Calculated properties

## orthorhombic Li2Ti2(PO4)3 in Pbcn
r2SCAN+U results
field gradient Vzz (Li): 0.131 ×10²¹ V/m²
field gradient's asymmetry (Li): 0.80
quadrupole coupling size (Li): 0.127 MHz
highest NQR line (Li): 0.070 MHz
field gradient Vzz (Ti): -5.43 ×10²¹ V/m²
field gradient's asymmetry (Ti): 0.24

## rhombohedral Th3Pd4 in R-3
r²SCAN results
elastic constant (C11): 128 GPa
elastic constant (C12): 94.2 GPa
elastic constant (C13): 102 GPa
elastic constant (C33): 142 GPa
elastic constant (C44): 25.1 GPa
elastic constant (C14): 2.3 GPa